With r2SCAN, we obtain for La3ZrN4 (P-1, triclinic) a volume of the unit cell (Z = 2) of 270.1 Å³.
Calculations on Ca6Ga2Sb (Immm, orthorhombic) with r2SCAN yield a cell volume V (Z = 4) of 1112 Å³.
Calculations on CaSnN2 (I-42d, tetragonal) with SOGGA yield a volume of the unit cell of 245.6 Å³ and a number of atoms in the cell of 16.
Calculations on TiWAu (P-3m1, trigonal) with PET-OMAD-S (machine-learned potential) yield a volume of the unit cell of 95.59 Å³ and a number of atoms in the cell of 6.
Calculations on InO(NO3) (P-1, triclinic) with rev-vdW-DF2 yield a unit-cell volume (Z = 2) of 159.4 Å³.
Calculations on Sc5Ag4In (P4/mmm, tetragonal) with PBEsol yield a volume of the unit cell (Z = 1) of 198.4 Å³.
Calculations on antimony sesquioxide (Sb2O3) (Pmn2_1, orthorhombic) with r2SCAN+rVV10 yield a unit cell volume of 174.6 Å³, a number of formula units Z of 2 and a volume per atom of 17.46 Å³.
With r2SCAN0, we obtain for zinc polonide (ZnPo) (P6_3mc, hexagonal) a unit cell volume (4 atoms) of 125.1 Å³ and a volume per atom of 31.26 Å³.